Computed values

[r²SCAN] PrScO3 [Pnma]: unit cell volume = 263.0 Å³, number of formula units Z = 4, volume per atom = 13.15 Å³